Simulation summary

[r²SCAN+rVV10] Na2U3S8 in No. 12: electron effective mass m_n* (density of states) = 2.5 mₑ, effective density of states in the conduction band at room temperature = 9.8e+19 cm^-3, energy of the next same-spin conduction band above the lowest conduction band = 0.29 eV, energy separation to the opposite-spin conduction band minimum = 0.28 eV, effective mass (holes) = 1.1 mₑ, hole DOS effective mass = 3.4 mₑ
[r²SCAN+U] inverse trirutile Cr2WO6 in P42/mnm: electron effective mass m_n* (density of states) = 1.2 mₑ, effective density of states in the conduction band at room temperature = 3.1e+19 cm^-3, energy of the next same-spin conduction band above the lowest conduction band = 0.41 eV, effective mass (holes) = 6.3 mₑ, hole DOS effective mass = 14 mₑ, effective density of states in the valence band at room temperature = 1.3e+21 cm^-3